Calculations on 10^19.6 cm⁻³ Nb-doped MoSe2 from growth at 440 °C and anion share 0 with our DFT code (r²SCAN) (remark: in holes, at the solubility limit) yield a log10 doping limit (cm⁻³) of 19.57.
Calculations on GaAs doped to 10^19.2 cm⁻³ with beryllium, grown at 900 °C in 10^−1 bar of hydrogen with the anion chemical potential a fraction 0.7 of the way from the anion-poor to the anion-rich limit, and subsequently annealed at 400 °C with VASP (PBEsol) (remark: in holes, at the solubility limit) yield a log10 doping limit (cm⁻³) of 20.89.
With VASP (PBEsol with hybrid band edges), we obtain for 10^17.9 cm⁻³ Ga-doped Ge–50 at.% Si grown at a temperature of 750 °C (remark: in holes, at the solubility limit) a log10 doping limit (cm⁻³) of 19.98.
Calculations on sodium-doped SnSe containing 40 mol% SnS, with a dopant concentration of 10^20.3 cm⁻³, grown at 600 °C and anion share 0.9 with VASP (PBEsol with hybrid band edges) (remark: in holes, at the solubility limit) yield a log10 doping limit (cm⁻³) of 20.29.
Calculations on 10^17.6 cm⁻³ Zn-doped GaSe from growth at 350 °C and anion share 0.75 with VASP (PBEsol with hybrid band edges) (remark: in holes, at the solubility limit) yield a log10 doping limit (cm⁻³) of 14.76.
Calculations on SnSe, doped with 10^19.1 cm⁻³ Na, grown at 700 °C with anion share 1 with our DFT code (r²SCAN) (remark: in holes, at the solubility limit) yield a log10 doping limit (cm⁻³) of 20.68.
Calculations on silicon containing 10^16.1 In atoms/cm³ and 10^20 Sn atoms/cm³ as grown in a 10^0 bar hydrogen ambient at 550 °C with VASP (PBEsol with hybrid band edges) (remark: in holes, at the solubility limit) yield a log10 doping limit (cm⁻³) of 13.38.
Calculations on zinc-doped InAs containing 47 mol% GaAs, with a dopant concentration of 10^16.6 cm⁻³, grown at 500 °C and anion share 1 with our DFT code (r²SCAN) (remark: in holes, at the solubility limit) yield a log10 doping limit (cm⁻³) of 19.42.
With VASP (PBEsol with hybrid band edges), we obtain for gallium-doped silicon grown at 900 °C with a dopant concentration of 10^19.6 cm⁻³ (remark: in holes, at the solubility limit) a log10 doping limit (cm⁻³) of 19.47.
With VASP (PBEsol with hybrid band edges), we obtain for a crystal of GaP grown under hydrogen at 10^0 bar, anion share 0 and a temperature of 900 °C, with beryllium doping of 10^17 per cm³ (remark: in holes, at the solubility limit) a log10 doping limit (cm⁻³) of 18.79.
With HSE (33% exact exchange) defect energies in mass action, we obtain for GaSb, doped with 10^20.12 cm⁻³ Zn, grown at 695 °C with anion share 0.9 (remark: in holes, at the solubility limit) a log10 doping limit (cm⁻³) of 20.51.
Calculations on a cubic BN crystal with 10^18.6 beryllium atoms per cubic centimeter, grown at 1700 °C and anion share 1 in a hydrogen ambient of 10^−0.5 bar and subsequently heat-treated at 700 °C with VASP (PBEsol with hybrid band edges) (remark: hydrogen from H2 or its compound with the anion, whichever gives it the lower chemical potential; in holes, at the solubility limit) yield a log10 doping limit (cm⁻³) of 16.17.
Calculations on 10^18.5 cm⁻³ Mg-doped GaSb from growth at 700 °C and anion share 1 with VASP (PBEsol) (remark: in holes, at the solubility limit) yield a log10 doping limit (cm⁻³) of 20.12.
With VASP (PBEsol), we obtain for 10^15.8 cm⁻³ P-doped ZnTe from growth at 700 °C and anion share 0.3 (remark: in holes, at the solubility limit) a log10 doping limit (cm⁻³) of 19.87.
With VASP (PBEsol with hybrid band edges), we obtain for AlSb, doped with 10^19.7 cm⁻³ Zn, grown at 900 °C with anion share 0.7 (remark: in holes, at the solubility limit) a log10 doping limit (cm⁻³) of 20.00.
Calculations on ZnTe co-doped with 10^20.2 cm⁻³ Sb and 10^17 cm⁻³ Cl and grown at 400 °C with an anion share of 0.3 with VASP (PBEsol) (remark: in holes, at the solubility limit) yield a log10 doping limit (cm⁻³) of 17.75.